DFT results

Y₂Au₂In₃ in #12 by DFT-r2SCAN → reflectivity for light of wavelength 450 nm 53 %, reflectivity for light of wavelength 550 nm 58 %, reflectivity for light of wavelength 633 nm 61 %, reflectivity for light of wavelength 650 nm 61 %
La₂Pd₂Cu₃ in #12 by DFT-r2SCAN → reflectivity for light of wavelength 450 nm 46 %, reflectivity for light of wavelength 550 nm 52 %, reflectivity for light of wavelength 633 nm 57 %, reflectivity for light of wavelength 650 nm 59 %
CaPd6Si4 in P-6m2 by DFT-r2SCAN → reflectivity for light of wavelength 450 nm 49 %, reflectivity for light of wavelength 550 nm 44 %, reflectivity for light of wavelength 633 nm 50 %, reflectivity for light of wavelength 650 nm 51 %
SrCuSn in #187 by DFT-r2SCAN → reflectivity for light of wavelength 450 nm 34 %, reflectivity for light of wavelength 550 nm 49 %, reflectivity for light of wavelength 633 nm 54 %, reflectivity for light of wavelength 650 nm 56 %
Mg₂Ga₁₃ in #166 by DFT-r2SCAN → reflectivity for light of wavelength 450 nm 74 %, reflectivity for light of wavelength 550 nm 74 %, reflectivity for light of wavelength 633 nm 73 %, reflectivity for light of wavelength 650 nm 72 %
PtAgZn₂ in #225 by DFT-r2SCAN → reflectivity for light of wavelength 450 nm 47 %, reflectivity for light of wavelength 550 nm 83 %, reflectivity for light of wavelength 633 nm 91 %, reflectivity for light of wavelength 650 nm 92 %
Mg₂Pd₄BiSb in #166 by DFT-r2SCAN → reflectivity for light of wavelength 450 nm 53 %, reflectivity for light of wavelength 550 nm 50 %, reflectivity for light of wavelength 633 nm 49 %, reflectivity for light of wavelength 650 nm 48 %
ZnZr₂Se₄ in #227 by DFT-r2SCAN → reflectivity for light of wavelength 450 nm 26 %, reflectivity for light of wavelength 550 nm 28 %, reflectivity for light of wavelength 633 nm 16 %, reflectivity for light of wavelength 650 nm 14 %